Simulation summary

When silver manganese fluoride (AgMnF4) [I41md] is calculated with r²SCAN+U, the enthalpy of formation is -2.24 eV atom⁻¹.

We ran HSE12s+SOC on ZrTa2Mo6 intermetallic [P-31m] and found that its atomic volume is 16.5 Å³/atom.

We ran optB86b-vdW on aluminum iron nickel carbide (AlFeNi2C) [P4/mmm] and found that its magnetic moment per atom is 0.20 μB/atom.

When palladium indium antimonide (Pd3In2Sb) [Cmcm] is calculated with r2SCAN, the Pd 4d partial density of states at the Fermi level per eV per Pd atom is 0.25, the In 5s partial density of states at the Fermi level per eV per In atom is 0.076, the In 5p partial density of states at the Fermi level per eV per In atom is 0.41, the Sb 5s partial density of states at the Fermi level per eV per Sb atom is 0.059 and the Sb 5p partial density of states at the Fermi level per eV per Sb atom is 0.66.